MnRhSb6 [C2/m] | r2SCAN+rVV10 | stiffness coefficient c46: -0.7 GPa
alpha-Ta2C [P-3m1], +3.6% shear strain between [11-20] and [1-100] | MACE-MPA-0 (machine-learned potential) | wavenumber of the lowest-lying optical phonon at the Brillouin zone centre (negative if imaginary): 110.3 1/cm
Fe3(SO4)2(OH)5·2H2O [P1] | HSE06 | theoretical E_gap: 3.72 eV
RbCaCl3 [R3c], neutral Rb vacancy, 30-atom cell | r²SCAN | mean radial shift ⟨Δr⟩ of the defect's first neighbours (negative if inward): 0.116 Å | maximum host-atom displacement: 0.175 Å